AlMnBaF7 (#15), at 300 K by r²SCAN+U -> third-order anharmonic force in classically sampled thermal configurations as a percent of the harmonic force 17, 100 × τ_4ph⁻¹/τ_total⁻¹ for heat-carrying modes 23, tunnelling contribution as a percentage of thermal conductivity 54
GaCaLiN2 (#14), at 600 K by r²SCAN -> third-order anharmonic force in classically sampled thermal configurations as a percent of the harmonic force 23, 100 × τ_4ph⁻¹/τ_total⁻¹ for heat-carrying modes 9, tunnelling contribution as a percentage of thermal conductivity 15
Ta2Si (#140), at 600 K by r²SCAN -> third-order anharmonic force in classically sampled thermal configurations as a percent of the harmonic force 15, 100 × τ_4ph⁻¹/τ_total⁻¹ for heat-carrying modes 27, tunnelling contribution as a percentage of thermal conductivity 0.00
RuHfTe (#216), at 600 K by r²SCAN -> third-order anharmonic force in classically sampled thermal configurations as a percent of the harmonic force 18, 100 × τ_4ph⁻¹/τ_total⁻¹ for heat-carrying modes 6, tunnelling contribution as a percentage of thermal conductivity 1
Sc2O2Se (P63/mmc), at 300 K by r²SCAN -> third-order anharmonic force in classically sampled thermal configurations as a percent of the harmonic force 14, 100 × τ_4ph⁻¹/τ_total⁻¹ for heat-carrying modes 4, tunnelling contribution as a percentage of thermal conductivity 2
CrPt3O8 (#186), at 300 K by r²SCAN -> third-order anharmonic force in classically sampled thermal configurations as a percent of the harmonic force 12, 100 × τ_4ph⁻¹/τ_total⁻¹ for heat-carrying modes 2, tunnelling contribution as a percentage of thermal conductivity 1
SrCa2Te3 (Immm), at 300 K by r²SCAN+rVV10 -> third-order anharmonic force in classically sampled thermal configurations as a percent of the harmonic force 20, 100 × τ_4ph⁻¹/τ_total⁻¹ for heat-carrying modes 10, tunnelling contribution as a percentage of thermal conductivity 2
GaSe2 (#1), at 600 K by r²SCAN+rVV10 -> third-order anharmonic force in classically sampled thermal configurations as a percent of the harmonic force 26, 100 × τ_4ph⁻¹/τ_total⁻¹ for heat-carrying modes 15, tunnelling contribution as a percentage of thermal conductivity 5
Ca4LiB3N6 (#229), at 600 K by r²SCAN -> third-order anharmonic force in classically sampled thermal configurations as a percent of the harmonic force 23
NASICON-type TlTi2P3O12, at 300 K by r²SCAN -> third-order anharmonic force in classically sampled thermal configurations as a percent of the harmonic force 13
HgSrO2 (#166), at 300 K by r²SCAN -> third-order anharmonic force in classically sampled thermal configurations as a percent of the harmonic force 20, 100 × τ_4ph⁻¹/τ_total⁻¹ for heat-carrying modes 9, tunnelling contribution as a percentage of thermal conductivity 1
CoBi3O7 (#40), at 600 K by r²SCAN+U -> third-order anharmonic force in classically sampled thermal configurations as a percent of the harmonic force 21, 100 × τ_4ph⁻¹/τ_total⁻¹ for heat-carrying modes 12, tunnelling contribution as a percentage of thermal conductivity 44
SrAs (#189), at 600 K by r²SCAN+rVV10 -> third-order anharmonic force in classically sampled thermal configurations as a percent of the harmonic force 30, 100 × τ_4ph⁻¹/τ_total⁻¹ for heat-carrying modes 12, tunnelling contribution as a percentage of thermal conductivity 11
GaSiAsSe (#156), at 600 K by r²SCAN+rVV10 -> third-order anharmonic force in classically sampled thermal configurations as a percent of the harmonic force 22, 100 × τ_4ph⁻¹/τ_total⁻¹ for heat-carrying modes 15, tunnelling contribution as a percentage of thermal conductivity 0.00
diopside (CaMgSi2O6) (C2/c), at 300 K by r²SCAN -> third-order anharmonic force in classically sampled thermal configurations as a percent of the harmonic force 14, 100 × τ_4ph⁻¹/τ_total⁻¹ for heat-carrying modes 9, tunnelling contribution as a percentage of thermal conductivity 7
V8ZnMg3O16 (#5), at 300 K by r²SCAN+U -> third-order anharmonic force in classically sampled thermal configurations as a percent of the harmonic force 16, 100 × τ_4ph⁻¹/τ_total⁻¹ for heat-carrying modes 3, tunnelling contribution as a percentage of thermal conductivity 2